Calculated properties

formula & symmetry & theory & result \\
\hline
pyrite-type OsTe2 & - & r2SCAN-L & unit cell volume (12 atoms) 270.6 Å³ \\
PdAuZn & #107 & LDA & unit cell volume 87.02 Å³; number of formula units Z 2; volume per atom 14.50 Å³ \\
ordered In0.5Ga0.5Se & #160 & MACE-MPA-0+D3(BJ) (machine-learned potential) & unit cell volume (hexagonal axes) 325.1 Å³; number of atoms in the cell 12 \\
Cd2Al2Se3Te2 & P-3m1 & r2SCAN+D3(BJ) & unit cell volume 244.0 Å³; number of formula units Z 1; volume per atom 27.11 Å³ \\
Rb4AgH5 & #166 & r2SCAN+D3(BJ)-ATM & unit cell volume (hexagonal axes) 640.7 Å³; number of atoms in the cell 30; volume per atom 21.36 Å³ \\
Y4CuZn2Ga & #166 & r²SCAN & unit cell volume (hexagonal axes) 534.0 Å³; number of formula units Z 3 \\
IrPtRh4Ni2Al8 & #44 & SOGGA & unit cell volume (Z = 2) 415.2 Å³ \\
AgCuZnSiS4 & #82 & r²SCAN & unit cell volume 308.7 Å³; number of atoms in the cell 16; volume per atom 19.29 Å³ \\
Ga3Al3B2P8 & #160 & PBEsol & unit cell volume (hexagonal axes) 867.2 Å³; number of formula units Z 3 \\
InGa5As2PSb3 & #8 & WC & unit cell volume (Z = 2) 635.1 Å³ \\
TiAu2 & #191 & PBEsol & unit cell volume (Z = 1) 49.61 Å³; volume per atom 16.54 Å³ \\
MnFeI6 & #12 & r2SCAN+U+rVV10 & unit cell volume 570.9 Å³; number of formula units Z 2; volume per atom 35.68 Å³ \\
zinc-blende HfC & F-43m & PET-OMAD-S (machine-learned potential) & unit cell volume (Z = 4) 125.0 Å³ \\
RbMg4Sb3 & #166 & PET-MAD-S 1.6+D3(BJ) (machine-learned potential) & unit cell volume (hexagonal axes, 24 atoms) 733.5 Å³ \\
TaRu2Al & #123 & PBEsol & unit cell volume 57.51 Å³; number of formula units Z 1; volume per atom 14.38 Å³ \\
TiO2 & #150 & HSE06 & unit cell volume 273.5 Å³; number of formula units Z 9; volume per atom 10.13 Å³ \\
FeSnGe & P4/mbm & r²SCAN & unit cell volume 202.2 Å³; number of formula units Z 4 \\
Sr3In2Sn4 & #12 & r²SCAN & unit cell volume 591.5 Å³; number of atoms in the cell 18 \\
NaAlGe & #129 & PBEsol & unit cell volume (Z = 2) 127.0 Å³ \\
TiNbPt3 & #107 & PBEsol & unit cell volume 153.3 Å³; number of atoms in the cell 10 \\
LaPd3S4 & #223 & r²SCAN & unit cell volume (16 atoms) 309.9 Å³; volume per atom 19.37 Å³ \\
Mg2Pb & #225 & PET-OMAD-S (machine-learned potential) & unit cell volume 318.1 Å³; number of atoms in the cell 12 \\
Be2Al5Si2As9 & #5 & r²SCAN & unit cell volume (144 atoms) 3046 Å³; volume per atom 21.15 Å³ \\
In2GaAlN4 & Aem2 & GFN1-xTB (tight binding) & unit cell volume (32 atoms) 470.0 Å³; volume per atom 14.69 Å³ \\